First-principles data

Within HSE06, a (11-20)-oriented surface of SnGe<sub>8</sub>C (R3m, rhombohedral) (5.9 Å film) is found to have an E<sub>vac</sub> − E<sub>F</sub> of 4.4 eV.

Zr<sub>3</sub>Ag<sub>2</sub>In<sub>4</sub> (C2/m, monoclinic) was studied in r2SCAN, where its nearest-neighbour bond length d(Ag–In) equals 2.70 Å, its nearest-neighbour bond length d(Zr–Ag) equals 3.12 Å and its nearest-neighbour bond length d(Zr–In) equals 3.12 Å.